CrRh4CuGa2 (P4/mmm)
functional: r²SCAN
electric field gradient V_zz at Cr: 0.15 ×10²¹ V/m²
asymmetry parameter η of the Cr EFG tensor: 0.59
magnitude of the Cr quadrupole coupling constant: 0.539 MHz
highest zero-field quadrupole resonance frequency of the Cr nuclei: 0.284 MHz
electric field gradient V_zz at Rh: 3.43 ×10²¹ V/m²
asymmetry parameter η of the Rh EFG tensor: 0.96

Zr6SiBr8Cl4 (P-1), (010) surface plane
functional: r²SCAN
E_surf: 0.10 J/m²